{"formula": "Na5GaGe2", "sg": "P21/m", "case": "holes", "xc": "HSE06 + spin-orbit coupling", "Seebeck coefficient at 900 K and a carrier concentration of 1e+18 cm⁻³ [μV K⁻¹]": -174, "Seebeck coefficient at 900 K and a carrier concentration of 1e+19 cm⁻³ [μV K⁻¹]": 23, "Seebeck coefficient at 900 K and a carrier concentration of 1e+20 cm⁻³ [μV K⁻¹]": 327, "Seebeck coefficient at 900 K and a carrier concentration of 1e+21 cm⁻³ [μV K⁻¹]": 165}
{"formula": "PtSeO3", "sg": "P2_1/m", "case": "holes", "xc": "HSE06 + spin-orbit coupling", "Seebeck coefficient at 900 K and a carrier concentration of 1e+18 cm⁻³ [μV K⁻¹]": 808, "Seebeck coefficient at 900 K and a carrier concentration of 1e+19 cm⁻³ [μV K⁻¹]": 610, "Seebeck coefficient at 900 K and a carrier concentration of 1e+20 cm⁻³ [μV K⁻¹]": 412, "Seebeck coefficient at 900 K and a carrier concentration of 1e+21 cm⁻³ [μV K⁻¹]": 216}
{"formula": "tetradymite (Bi2Te2S)", "sg": "R-3m", "case": "electrons", "xc": "r2SCAN + spin-orbit coupling", "remark": "The undoped crystal's own electrons and holes change the coefficient by 10 μV/K or more up to 10¹⁸ per cm³ at 300 K, up to 10¹⁹ at 600 K and up to 10¹⁹ at 900 K, and the second set's often at heavier doping and lower temperature too. Those values hang on the gap, and on giving electrons and holes the same relaxation time. r2SCAN usually makes a gap too narrow. HSE06 gives these bands a gap of 0.18 eV", "Seebeck coefficient at 900 K and a carrier concentration of 1e+19 cm⁻³ [μV K⁻¹]": -97, "Seebeck coefficient at 900 K and a carrier concentration of 1e+20 cm⁻³ [μV K⁻¹]": -119}
{"formula": "Mg2B2O5", "sg": "P-1", "case": "electrons", "xc": "r2SCAN + spin-orbit coupling", "Seebeck coefficient at 900 K and a carrier concentration of 1e+18 cm⁻³ [μV K⁻¹]": -545, "Seebeck coefficient at 900 K and a carrier concentration of 1e+19 cm⁻³ [μV K⁻¹]": -348, "Seebeck coefficient at 900 K and a carrier concentration of 1e+20 cm⁻³ [μV K⁻¹]": -165}